Computed values

According to vdW-DF3-opt1, TiWPtSi3 (Amm2) has a density of states within about 0.2 eV of the Fermi level of 0.580 states/eV per atom. At the DFT (PBEsol) level, Al2BAs3 (I-4m2) (-1.5% biaxial strain in the (001) plane) shows a lowest optical phonon at the zone centre (negative if imaginary) of 77.37 cm⁻¹, a mean lattice thermal conductivity at 300 K of 38.64 W/(m K), a lattice thermal conductivity across the c axis at 300 K of 44.17 W/(m K) and a mean lattice thermal conductivity at 300 K with a single isotope of each element of 39.11 W/(m K). According to DFT (r2SCAN), the (001) surface of Li4Ce3Ge4 (Immm) (ending in 2 Li over Ge and, on the other side, ending in Ce over CeGe2) has a mean surface energy of 1.13 J/m² and a mean tensile surface stress averaged over directions of 0.3 N/m. According to DFT (r2SCAN), K2Zr(BO3)2 (R-3m, No. 166) has a gap slope with pressure of 16.3 meV/GPa, a calculated gap slope with log volume of -1.02 eV, a calculated least direct gap slope with log volume of -1.02 eV and a hydrostatic bulk modulus of 62.5 GPa. According to HSE06+BSE, NaCaIrH6 (P42/mmc, No. 131) has a refractive index at 589 nm with excitons of 2.150. At the HSE06+SOC level, electron transport in Zn3GeF8 (Cm, No. 8) shows a Seebeck coefficient at 300 K (doping 1e+18 per cm³) of -577 μV/K, a Seebeck coefficient at 300 K (doping 1e+19 per cm³) of -381 μV/K, a Seebeck coefficient at 300 K (doping 1e+20 per cm³) of -203 μV/K and a Seebeck coefficient at 300 K (doping 1e+21 per cm³) of -65 μV/K. At the evGW0@r²SCAN level, RbK4CuO2S (P4/mmm, No. 123) shows a calculated band gap of 3.00 eV. At the DFT (r2SCAN) level, Re6CoNi (P-6m2) (on the lattice of Cu6CoNi) shows a density of states within about 0.2 eV of the Fermi level of 0.696 states/eV per atom. At the DFT (r2SCAN) level, Sc6As2TeSe3 (C2/m) shows a calculated band gap with spin-orbit coupling of 0.00 eV. According to EAM (force field), TiAgCu4 (F-43m) has a lowest optical phonon at the zone centre (negative if imaginary) of 56.98 cm⁻¹. At the DFT (LDA) level, HfZr3Sb2P2 (P3m1) shows a density of states within about 0.2 eV of the Fermi level of 0.250 states/eV per atom. According to r²SCAN+rVV10, C3H5ClN2O (P21/c, No. 14) has an elastic constant (C44) of 10.9 GPa, an elastic constant (C55) of 11.9 GPa, an elastic constant (C66) of 8.0 GPa, an elastic constant (C15) of -1.9 GPa, an elastic constant (C25) of 1.7 GPa and an elastic constant (C35) of -9.0 GPa. At the DFT (LDA) level, a BaCaCdAs2(100) slab (Cmc21, No. 36) (6.6 Å film) (remark: doubtful: it includes the strain energy of another functional's geometry) shows a surface energy of 0.99 J/m2. At the DFT (r2SCAN) level, YRhBN (P4/nmm, No. 129) shows a shear modulus of 90.6 GPa, a Young's modulus of 236 GPa, a Poisson ratio of 0.30, a density of 7.10 g/cm³, a hydrostatic bulk modulus of 199 GPa and a universal anisotropy index of 0.34. According to r²SCAN+rVV10 shifted to the HSE06 gap, SmSI (R-3m, No. 166) has a refractive index at 589 nm (across c) of 2.38 and a refractive index at 589 nm (along c) of 2.31. At the r²SCAN+U level, Ba2CeNpO6 (Fm-3m) shows an electrons per atom (filled shells, Ba 5p) of 5.9, a band centre from the valence band top (filled shells, Ba 5p) of -13.44 eV, an electrons per atom (filled shells, Ce 5d) of 1.5, a band centre from the valence band top (filled shells, Ce 5d) of -4.22 eV, an electrons per atom (filled shells, Ce 4f) of 0.9 and a band centre from the valence band top (filled shells, Ce 4f) of -2.78 eV. According to DFT (r2SCAN), Cu2TiF6 (P42/mnm, No. 136) has a bulk modulus of 76 GPa. At the r²SCAN+rVV10 level, Rb4(O2)Br3 (C2/c) shows a site moments (O) of 0.31 μB. According to r²SCAN shifted to the HSE06 gap, Na4Tb3ScS8 (R-3m, No. 166) (remark: 4f levels left out) has an onset of direct absorption at 1 per μm of 3.64 eV, a calculated onset above band gap of 0.66 eV, an onset of direct absorption at 10 per μm of 3.88 eV, a direct absorption at 589 nm of 0.00 per μm and an efficiency of an ideal solar cell 0.5 μm thick by direct absorption of 1.2 %. According to r²SCAN+rVV10, YSb3Se6 (P21/m, No. 11) has a volume of 26.9 Å³/atom. According to r²SCAN+rVV10 with HSE06 band edges, MgI2 on antimonene has an electron barrier from the lower sheet into the upper of 0.883 eV. According to r²SCAN with HSE06 band edges, the point defect Si_{B} in NaBS2O8 (P2/c, No. 13) (in the growth that favours it most) has a formation energy with Fermi level in mid gap of 2.36 eV. According to PET-OMat-S (machine-learned potential), Rh3Cu6InSn2 (C2/m, No. 12) has a lowest optical phonon at the zone centre (negative if imaginary) of 61.82 cm⁻¹. At the DFT (r2SCAN) level, the point defect Br_{O} in amorphous Si33.33O66.67 (at.%) (mean over sites) (remark: the same calculation in HSE06 failed its lab check; a learned potential made the glass) shows a transition level above valence band (+1/0) of 4.10 eV, a transition level above valence band (0/-1) of 4.31 eV and a transition level above valence band (+1/-1) of 4.21 eV. According to DFT (r2SCAN), Co4Ni15Pt (P4/mmm, No. 123) has a magnetisation of 1.04 T and a spin polarisation at Fermi level of -74 %. At the r²SCAN+rVV10 level, guanine (C5H5N5O) shows an electron mass (along b) of 2.9 m_e, an electron mass (at 23° from a) of 3.0 m_e and an electron mass (at 18° from [101]) of 4.2 m_e. According to r²SCAN+rVV10, Mo3Se4S2 (P3m1, No. 156) has a nearest neighbours (Mo–S) of 2.42 Å and a nearest neighbours (Mo–Se) of 2.52 Å. At the DFT (r2SCAN) level, YSc2Ga4 (I4/mmm, No. 139) shows a unscreened plasma energy of free electrons of 4.34 eV, a least unscreened plasma energy over polarisations of 4.22 eV, a lowest plasmon of 14.10 eV, a sunlight absorbed by an opaque piece of 45 %, a daylight through a 10 nm film of 27 % and a width of hyperbolic range of 0.00 eV. According to DFT (r2SCAN), CrGa3 (P42/mnm, No. 136) has an energy above hull of 83 meV/atom, a cohesive energy of 3.03 eV/atom and a density of 6.50 g/cm³. At the r²SCAN+rVV10 level, Mo-terminated SrMoO3 (001) covered by Cu (001) shows a work of separation of 1.71 J/m², a work of adhesion (at most twice the metal's surface energy) of 1.71 J/m², a contact angle of 99 degrees and a spacing of 2.28 Å. At the DFT (r2SCAN) level, Y3Mg3Au2Ga (P-62m, No. 189) shows a volume of 22.7 Å³/atom. According to r²SCAN+rVV10, RbFeSeS (Immm, No. 71) has an energy above hull of 20 meV/atom, a cohesive energy of 3.86 eV/atom and a density of 3.79 g/cm³.